Formula; Space group; Case; Method; Remark; Energy of defect formation with the Fermi level at the gap centre [eV]
ordered Hg0.5Cd0.5Te; No. 115; V_Cd, under the most favorable growth conditions for the defect; r2SCAN+rVV10 with HSE06 band edges; -; 1.00
hexagonal GaTe; P63/mmc; I on Te's site, in the growth that favours it most; r2SCAN+rVV10 with HSE06 band edges; further charges may be stable; 1.19
AgInP2Se6; No. 163; O_Se, under the most favorable growth conditions for the defect; r2SCAN+rVV10 with HSE06 band edges; -; 0.73
AgBiCr2O8; I-4; Bi on Ag's site, in equilibrium with the phases into which the crystal would decompose; r2SCAN with HSE06 band edges; "further charges may be stable; By its imaginary polar vibration the perfect crystal would distort at 0 K, and these numbers are for the undistorted form"; -1.15
K2AgSb3O9; Pn-3; Sb on Ag's site, in the growth that favours it most; r2SCAN with HSE06 band edges; further charges may be stable; 1.81
CoGeTe; No. 61; V_Co, under the most favorable growth conditions for the defect; r2SCAN with HSE06 band edges; -; 1.86
Zn3Te2Se; No. 9; Te_i, under the most favorable growth conditions for the defect; r2SCAN+rVV10 with HSE06 band edges; further charges may be stable; 2.86
AgCuCdSnSe4; No. 82; Li_Cd, under the most favorable growth conditions for the defect; r2SCAN+rVV10 with HSE06 band edges; -; 0.31
AgZn3GaS5; No. 1; Ag_Zn, Wyckoff position 1a at (0.01, 0.79, 0.41), chemical potentials most favourable to the defect; r2SCAN with HSE06 band edges; further charges may be stable; 0.00
Nb2Ir2GaSb; No. 122; As_Sb, under the most favorable growth conditions for the defect; r2SCAN with HSE06 band edges; -; 0.12
Er3CuSnS7; P63; Sn on Er's site, in the growth that favours it most; r2SCAN with HSE06 band edges; -; 0.48
anhydrite (CaSO4); Cmcm; Na on Ca's site, in the growth that favours it most; r2SCAN with HSE06 band edges; further charges may be stable; -1.25